Simulation summary

compound  symmetry  system  method  remark  surface ionization energy [eV]  experimental value
Cu2NiSiO5  C2/m  (001) surface, ending in Cu over 2 O, from the bulk band edges  HSE06  -  6.7  -
cristobalite-type GeO2(001)  P41212  terminated by O over Ge, from the bulk band edges  r²SCAN  -  10.1  -
Hf2N2S  P-3m1  (01-11) surface, ending in N over Hf, from the bulk band edges  r²SCAN  -  5.2  -
orthorhombic Ba4FeRuO8(010)  Cmmm  terminated by Ba2O2 over FeRuO4, from the bulk band edges  r²SCAN+U  -  3.1  -
C8H10Cl2MnN4O2  C2/c  (100) surface, ending in H over C, from the bulk band edges  r²SCAN+rVV10  -  4.4  -
rhombohedral Ba3SiO(10-14)  R-3c  -  r²SCAN+rVV10  -  1.8  -
tetragonal Ag3SbO4(100)  P4122  terminated by Ag over 2 O, from the bulk band edges  r²SCAN  -  5.6  -
orthorhombic LiAuS(111)  Fddd  terminated by half a plane of Au over Li, from the bulk band edges  HSE06  -  5.5  -
monoclinic C7H9BrCuN(100)  C2/c  terminated by 2 H over 2 H and 2 C, from the bulk band edges  r²SCAN+rVV10  -  4.1  -
orthorhombic Ba3Sb4(130)  Fdd2  terminated by half a plane of Sb over half a plane of Sb, 2.5 Ba (out of 3 Ba) and Sb, from the bulk band edges  HSE06  -  3.5  -
hexagonal SiO2(21-30)  P6322  terminated by O over Si2O, O and O, from the bulk band edges  r²SCAN  -  9.8  SiO2 (amorphous): surface ionisation energy = 9.4 eV
monoclinic Zn3Mn3O8(001)  C2/m  terminated by Zn over O, from the bulk band edges  HSE06  -  6.5  -
Ra3Sr3Sb2N2  P63/mmc  (10-10) surface  r²SCAN+rVV10  -  3.0  -
rhombohedral La2MgVO6(0001)  R-3  terminated by LaO3 over V, from the bulk band edges  r²SCAN+U  -  3.7  -
monoclinic FePS(010)  P21/c  terminated by PS over 2 Fe, from the bulk band edges  HSE06  -  5.8  -
rock-salt SrO  Fm-3m  (100) surface, ending in SrO over SrO, from the bulk band edges  HSE06  -  4.5  -
tetragonal Ba2Cu2CoO2S2(101)  I4/mmm  terminated by half a plane of Ba over Cu, from the bulk band edges  r²SCAN  -  3.5  -
trigonal SrGeWO6(11-20)  P312  terminated by half a plane of O over half a plane of O and O, from the bulk band edges  HSE06  -  9.1  -
tetragonal BaAu2O2(103)  I41/amd  -  r²SCAN  -  4.4  -
monoclinic TmP5(10-1)  P21/m  terminated by 2 P over TmP2, from the bulk band edges  HSE06  4f levels left out  6.1  -
LiCa3OsO6  R-3c  (11-20) surface, ending in Ca2O2 over Ca, from the bulk band edges  HSE06  -  4.0  -
orthorhombic AgCuS(110)  Pnma  -  r²SCAN  -  5.5  -
Ca4Ta6O19  I23  (100) surface  r²SCAN  -  7.1  -
trigonal Sr3MnSn2O9(10-12)  P-3m1  terminated by half a plane of O over Sr3MnSn2O3, from the bulk band edges  r²SCAN+U  -  6.7  -